Simulation summary

* Cu2SiSe2S (space group Cmc2_1, no. 36): r2SCAN with spin–orbit coupling (remark: The undoped crystal's own electrons and holes change the coefficient by 10 μV/K or more up to 10¹⁸ per cm³ at 900 K, and the second set's often at heavier doping and lower temperature too. Those values hang on the gap, and on giving electrons and holes the same relaxation time. r2SCAN usually makes a gap too narrow. HSE06 gives these bands a gap of 1.87 eV) ratio of a-axis electrical conductivity to relaxation time at 600 K without doping 0.00014 ×10¹⁸ per Ω m s, ratio of a-axis electrical conductivity to relaxation time at 900 K without doping 0.0099 ×10¹⁸ per Ω m s, b-axis electrical conductivity per relaxation time σ/τ of the undoped material at 600 K 0.00011 ×10¹⁸ per Ω m s, b-axis electrical conductivity per relaxation time σ/τ of the undoped material at 900 K 0.0078 ×10¹⁸ per Ω m s, σc/τ (undoped, 600 K) 0.00015 ×10¹⁸ per Ω m s, σc/τ (undoped, 900 K) 0.011 ×10¹⁸ per Ω m s
* TeSe3O (space group P1, no. 1): HSE06 with spin–orbit coupling undoped conductivity σ divided by scattering time τ at 900 K 0.00020 ×10¹⁸ per Ω m s
* calcium indium arsenide (Ca3In2As4) (space group Pnnm, no. 58): r2SCAN with spin–orbit coupling (remark: The undoped crystal's own electrons and holes change the coefficient by 10 μV/K or more up to 10¹⁸ per cm³ at 900 K, and the second set's often at heavier doping and lower temperature too. Those values hang on the gap, and on giving electrons and holes the same relaxation time. r2SCAN usually makes a gap too narrow. HSE06 gives these bands a gap of 0.82 eV) σc/τ (undoped, 300 K) 2.9e-06 ×10¹⁸ per Ω m s, σc/τ (undoped, 600 K) 0.0046 ×10¹⁸ per Ω m s, σc/τ (undoped, 900 K) 0.085 ×10¹⁸ per Ω m s
* ZnInAsTe (space group R3m): r2SCAN with spin–orbit coupling (remark: The undoped crystal's own electrons and holes change the coefficient by 10 μV/K or more up to 10¹⁸ per cm³ at 600 K and up to 10¹⁹ at 900 K, and the second set's often at heavier doping and lower temperature too. Those values hang on the gap, and on giving electrons and holes the same relaxation time. r2SCAN usually makes a gap too narrow. HSE06 gives these bands a gap of 0.81 eV) ratio of a-axis electrical conductivity to relaxation time at 300 K without doping 7.4e-05 ×10¹⁸ per Ω m s, ratio of a-axis electrical conductivity to relaxation time at 600 K without doping 0.026 ×10¹⁸ per Ω m s, ratio of a-axis electrical conductivity to relaxation time at 900 K without doping 0.23 ×10¹⁸ per Ω m s, σc/τ (undoped, 300 K) 6.2e-05 ×10¹⁸ per Ω m s, σc/τ (undoped, 600 K) 0.021 ×10¹⁸ per Ω m s, σc/τ (undoped, 900 K) 0.18 ×10¹⁸ per Ω m s
* Bi2Se2S (space group Immm, no. 71): r2SCAN with spin–orbit coupling (remark: The undoped crystal's own electrons and holes change the coefficient by 10 μV/K or more up to 10¹⁹ per cm³ at 300 K, up to 10²⁰ at 600 K and up to 10²⁰ at 900 K, and the second set's often at heavier doping and lower temperature too. Those values, of which some even have their sign reversed, hang on the gap, and on giving electrons and holes the same relaxation time. r2SCAN usually makes a gap too narrow. HSE06 gives these bands a gap of 0.10 eV) ratio of a-axis electrical conductivity to relaxation time at 300 K without doping 0.15 ×10¹⁸ per Ω m s, ratio of a-axis electrical conductivity to relaxation time at 600 K without doping 0.98 ×10¹⁸ per Ω m s, ratio of a-axis electrical conductivity to relaxation time at 900 K without doping 3.2 ×10¹⁸ per Ω m s, b-axis electrical conductivity per relaxation time σ/τ of the undoped material at 300 K 1.7 ×10¹⁸ per Ω m s, b-axis electrical conductivity per relaxation time σ/τ of the undoped material at 600 K 8.5 ×10¹⁸ per Ω m s, b-axis electrical conductivity per relaxation time σ/τ of the undoped material at 900 K 21 ×10¹⁸ per Ω m s
* gold tin phosphide (Au3SnP7) (space group P2_1/m, no. 11): r2SCAN with spin–orbit coupling (remark: The undoped crystal's own electrons and holes change the coefficient by 10 μV/K or more up to 10¹⁹ per cm³ at 300 K, up to 10²⁰ at 600 K and up to 10²⁰ at 900 K, and the second set's often at heavier doping and lower temperature too. Those values, of which some even have their sign reversed, hang on the gap, and on giving electrons and holes the same relaxation time. r2SCAN usually makes a gap too narrow. HSE06 gives these bands a gap of 0.47 eV) undoped electrical conductivity over relaxation time along the third principal axis at 300 K 0.063 ×10¹⁸ per Ω m s, undoped electrical conductivity over relaxation time along the third principal axis at 600 K 0.60 ×10¹⁸ per Ω m s, undoped electrical conductivity over relaxation time along the third principal axis at 900 K 1.7 ×10¹⁸ per Ω m s
* Mo2Se3S (space group P3m1, no. 156): HSE06 with spin–orbit coupling undoped conductivity σ divided by scattering time τ at 600 K 6.1e-05 ×10¹⁸ per Ω m s, undoped conductivity σ divided by scattering time τ at 900 K 0.0053 ×10¹⁸ per Ω m s
* zirconium nickel silicide (ZrNiSi) (space group Pnma, no. 62): HSE06 with spin–orbit coupling σc/τ (undoped, 300 K) 30 ×10¹⁸ per Ω m s, σc/τ (undoped, 600 K) 31 ×10¹⁸ per Ω m s, σc/τ (undoped, 900 K) 36 ×10¹⁸ per Ω m s
* TlSe-type TlS: HSE06 with spin–orbit coupling undoped conductivity σ divided by scattering time τ at 600 K 0.00024 ×10¹⁸ per Ω m s, undoped conductivity σ divided by scattering time τ at 900 K 0.013 ×10¹⁸ per Ω m s
* BiInS2 (space group C2/c): r2SCAN with spin–orbit coupling (remark: The undoped crystal's own electrons and holes change the coefficient by 10 μV/K or more up to 10²¹ per cm³ at 300 K, up to 10²¹ at 600 K and up to 10²¹ at 900 K, and the second set's often at heavier doping and lower temperature too. Those values, of which some even have their sign reversed, hang on the overlap, and on giving electrons and holes the same relaxation time. r2SCAN can close a real gap. HSE06 gives these bands no gap) undoped electrical conductivity over relaxation time along the third principal axis at 300 K 6.0 ×10¹⁸ per Ω m s, undoped electrical conductivity over relaxation time along the third principal axis at 600 K 6.2 ×10¹⁸ per Ω m s, undoped electrical conductivity over relaxation time along the third principal axis at 900 K 6.7 ×10¹⁸ per Ω m s
* Te2Se (space group P6_3mc, no. 186): r2SCAN with spin–orbit coupling (remark: The undoped crystal's own electrons and holes change the coefficient by 10 μV/K or more up to 10¹⁹ per cm³ at 600 K and up to 10²⁰ at 900 K, and the second set's often at heavier doping and lower temperature too. Those values, of which some even have their sign reversed, hang on the gap, and on giving electrons and holes the same relaxation time. r2SCAN usually makes a gap too narrow. HSE06 gives these bands a gap of 0.41 eV) undoped conductivity σ divided by scattering time τ at 300 K 0.0061 ×10¹⁸ per Ω m s, undoped conductivity σ divided by scattering time τ at 600 K 0.37 ×10¹⁸ per Ω m s, undoped conductivity σ divided by scattering time τ at 900 K 1.9 ×10¹⁸ per Ω m s
* platinum antimonide (Pt3Sb) (space group I4/mmm, no. 139): r2SCAN with spin–orbit coupling (remark: The undoped crystal's own electrons and holes change the coefficient by 10 μV/K or more up to 10²¹ per cm³ at 300 K, up to 10²¹ at 600 K and up to 10²¹ at 900 K, and the second set's often at heavier doping and lower temperature too. Those values, of which some even have their sign reversed, hang on the overlap, and on giving electrons and holes the same relaxation time. HSE06 gives these bands no gap) ratio of a-axis electrical conductivity to relaxation time at 300 K without doping 76 ×10¹⁸ per Ω m s, ratio of a-axis electrical conductivity to relaxation time at 600 K without doping 77 ×10¹⁸ per Ω m s, ratio of a-axis electrical conductivity to relaxation time at 900 K without doping 80 ×10¹⁸ per Ω m s, σc/τ (undoped, 300 K) 18 ×10¹⁸ per Ω m s, σc/τ (undoped, 600 K) 17 ×10¹⁸ per Ω m s, σc/τ (undoped, 900 K) 16 ×10¹⁸ per Ω m s
* zinc-blende AlAs: r2SCAN with spin–orbit coupling undoped conductivity σ divided by scattering time τ at 900 K 0.00024 ×10¹⁸ per Ω m s
* BTe (space group R-3m, no. 166): r2SCAN with spin–orbit coupling ratio of a-axis electrical conductivity to relaxation time at 900 K without doping 0.0016 ×10¹⁸ per Ω m s, σc/τ (undoped, 900 K) 0.00090 ×10¹⁸ per Ω m s
* silver beryllium tin telluride (Ag2BeSnTe4) (space group I-42m, no. 121): r2SCAN with spin–orbit coupling (remark: The undoped crystal's own electrons and holes change the coefficient by 10 μV/K or more up to 10²⁰ per cm³ at 300 K, up to 10²⁰ at 600 K and up to 10²¹ at 900 K, and the second set's often at heavier doping and lower temperature too. Those values, of which some even have their sign reversed, hang on the overlap, and on giving electrons and holes the same relaxation time. r2SCAN can close a real gap) ratio of a-axis electrical conductivity to relaxation time at 300 K without doping 10 ×10¹⁸ per Ω m s, ratio of a-axis electrical conductivity to relaxation time at 600 K without doping 15 ×10¹⁸ per Ω m s, ratio of a-axis electrical conductivity to relaxation time at 900 K without doping 21 ×10¹⁸ per Ω m s, σc/τ (undoped, 300 K) 5.1 ×10¹⁸ per Ω m s, σc/τ (undoped, 600 K) 6.1 ×10¹⁸ per Ω m s, σc/τ (undoped, 900 K) 7.5 ×10¹⁸ per Ω m s
* Sr2AgBi intermetallic (space group Fm-3m, no. 225): r2SCAN with spin–orbit coupling (remark: The undoped crystal's own electrons and holes change the coefficient by 10 μV/K or more up to 10¹⁹ per cm³ at 300 K, up to 10²⁰ at 600 K and up to 10²⁰ at 900 K, and the second set's often at heavier doping and lower temperature too. Those values, of which some even have their sign reversed, hang on the gap, and on giving electrons and holes the same relaxation time. r2SCAN usually makes a gap too narrow. HSE06 gives these bands a gap of 0.04 eV) undoped conductivity σ divided by scattering time τ at 300 K 2.1 ×10¹⁸ per Ω m s, undoped conductivity σ divided by scattering time τ at 600 K 8.9 ×10¹⁸ per Ω m s, undoped conductivity σ divided by scattering time τ at 900 K 19 ×10¹⁸ per Ω m s